Computed values

We ran DFT-r2SCAN on PbZr₃O₈ (space group I-42m, #121) and found that its vib. free energy (50 K) is 64 meV/atom, its vib. free energy (100 K) is 63 meV/atom, its vib. free energy (200 K) is 53 meV/atom, its vib. free energy (298 K) is 36 meV/atom, its vib. free energy (600 K) is -54 meV/atom and its vib. free energy (1000 K) is -228 meV/atom.